Calculated properties

Sc4Ir3Pd in P4/mmm by DFT-r2SCAN -> states at the Fermi level 0.30 per eV per atom
Zr6MnSb2 in P-62m by DFT-r2SCAN -> states at the Fermi level 0.56 per eV per atom
Mg2TeS in R3m, T/K = 300 by r2SCAN+rVV10 -> lattice thermal conductivity (a) 13 W/(m K), lattice thermal conductivity (b) 13 W/(m K), lattice thermal conductivity (c) 8.6 W/(m K)
Sc2IrO6 in P4_2/mnm by DFT-r2SCAN -> net magnetic moment 0.00 μB/atom